First-principles data

| formula | symmetry | theory | result |
|---|---|---|---|
| cadmium zinc sulfide (CdZn₃S₄) | I4̄2m | HSE06 | unit cell volume 339.0 Å³; number of formula units Z 2 |
| RbCr3O8 | P-3 | r2SCAN+U | unit cell volume 181.3 Å³; number of atoms in the cell 12 |
| SrHgBi | P63mc | HSE06 | conventional cell volume (6 atoms) 200.1 Å³ |
| Ra₃ScPo₂S₃ | P6₃/mcm | r2SCAN+rVV10 | volume of the conventional unit cell 604.4 Å³; number of formula units Z 2 |
| Ta₅W intermetallic | P3̄m1 | HSE06 | unit cell volume 105.9 Å³; number of formula units Z 1; volume per atom 17.65 Å³ |
| Cs₄PtPd intermetallic | R3̄m | PET-OMat-S (machine-learned potential) | volume of the conventional unit cell (hexagonal axes) 876.4 Å³; number of atoms in the cell 18 |
| potassium manganese oxide (KMnO₄) | Pnma | r2SCAN+U | conventional cell volume (Z = 4) 375.4 Å³ |
| hexacelsian (BaAl₂Si₂O₈) | P3̄ | rigid-ion Morse (force field) | unit cell volume (13 atoms) 186.2 Å³ |
| YAu2Zn9 | I41/amd | r2SCAN | cell volume V 768.0 Å³; number of atoms in the cell 48 |
| melilite-type Eu₂MnSi₂O₇ | - | PBE+U | volume of the unit cell 354.0 Å³; number of atoms in the cell 24; volume per atom 14.75 Å³ |
| C₁₀H₁₆ClN | P2₁ | r2SCAN+rVV10 | conventional cell volume 535.9 Å³; number of formula units Z 2 |
| Cd₂Zn₂Se₃Te | Pm | PBEsol | conventional cell volume (8 atoms) 212.3 Å³; volume per atom 26.54 Å³ |
| LiAsH₂ | C2 | r2SCAN+rVV10 | cell volume V 124.6 Å³; number of formula units Z 2 |
| BaBiSbB₂O₇ | R3 | HSE06 | volume of the unit cell (hexagonal axes) 510.5 Å³; number of formula units Z 3 |
| antifluorite Ir₂P | - | r2SCAN | cell volume V (Z = 4) 171.2 Å³; volume per atom 14.27 Å³ |
| BiScO3 | Pcca | PBEsol | unit-cell volume (20 atoms) 296.1 Å³; volume per atom 14.80 Å³ |